Computed values

[SevenNet-l3i5 (machine-learned potential)] wurtzite MnTe (remark: not the ground state): cell volume = 132.0 Å³, number of atoms in the cell = 4
[PBE+U] Li2CoFeF7 in Imma: conventional cell volume (Z = 4) = 539.0 Å³